DFT results

DFT (r2SCAN) gives the (010) surface of BiTaO4 in Pnna a surface energy γ of 0.73 J/m^2.

DFT (r2SCAN) gives the (10-11) facet of AlPd6Ta in P63/mmc, #194 a surface energy γ of 1.96 J/m^2.

DFT (r2SCAN) gives the (100) surface of Ta2VO6 in P42/mnm a surface energy γ of 1.42 J/m^2.

DFT (r2SCAN) predicts that the (10-11) facet of Ag6Pd7 in R-3m, #166 has a surface energy γ of 1.19 J/m^2.

DFT (r2SCAN) gives the (001) facet of TlMoTi2 in P4/mmm, #123 a surface energy γ of 1.45 J/m^2.

DFT (r2SCAN) predicts that the (311) surface of Sc5Co2 in C2/c (no spin) has a surface energy γ of 1.37 J/m^2.

DFT (r2SCAN) gives the (101) facet of TaScGe in P4/nmm, #129 (terminated by Ge over Ta) a surface energy γ of 2.19 J/m^2.

DFT (r2SCAN) predicts that the (010) facet of AlGa2N3 in Cmc21, #36 has a surface energy γ of 2.04 J/m^2.

DFT (r2SCAN) predicts that the (11-20) surface of SrPdTeO6 in P312 (ending in 2 O over O) has a surface energy γ of 1.54 J/m^2.

DFT (r2SCAN) gives the (103) facet of Ir2PtO6 in P42/mnm, #136 a surface energy γ of 1.80 J/m^2.

DFT (r2SCAN) predicts that the (110) facet of chalcopyrite CdGeAs2 has a surface energy γ of 0.57 J/m^2.

DFT (r2SCAN) predicts that the (001) surface of Ag2CdO4 in I41/amd has a surface energy γ of 0.50 J/m^2.

PET-MAD-S 1.6 (machine-learned potential) gives the (010) facet of Mo2Si3C5 in Imm2, #44 (22.9 Å film) a surface energy γ of 1.76 J/m^2.

DFT-PBEsol predicts that the (10-10) facet of Sn2ZnHf6 in P-62m, #189 (6.6 Å film) has a surface energy γ of 2.02 J/m^2.

r2SCAN+rVV10 predicts that the (102) facet of HgTlCl3 in Pnma, #62 has a surface energy γ of 0.33 J/m^2.

DFT (r2SCAN) gives the (010) facet of SnSc in Cmcm, #63 a surface energy γ of 0.75 J/m^2.

DFT (r2SCAN) gives the (001) facet of ordered Ga0.75Al0.25P in I-42m, #121 a surface energy γ of 1.24 J/m^2.

DFT (r2SCAN) predicts that the (001) facet of NiHfSi2 in P4/nmm, #129 (no spin) has a surface energy γ of 1.84 J/m^2.

DFT (r2SCAN) predicts that the (11-20) facet of PdMgEr in P-62m, #189 (another cut) has a surface energy γ of 1.15 J/m^2.

r2SCAN+rVV10 gives the (102) facet of Al2KGeAs in P21/c, #14 a surface energy γ of 0.57 J/m^2.

DFT (r2SCAN) predicts that the (001) surface of Na2CaCrRe2B9P15 in Cm (no spin) (remark: may be polar) has a surface energy γ of 1.82 J/m^2.

r2SCAN+rVV10 gives the (010) facet of InBa2SbS5 in Pnma, #62 a surface energy γ of 0.44 J/m^2.

DFT (r2SCAN) gives the (103) facet of Pd2Na4O in I4/mmm, #139 a surface energy γ of 0.50 J/m^2.

optB88-vdW predicts that the (110) facet of ordered Zr2.5Ti0.5Zn2 in P4/mmm, #123 (9.2 Å film) (remark: doubtful: it includes the strain energy of another functional's geometry) has a surface energy γ of 1.73 J/m^2.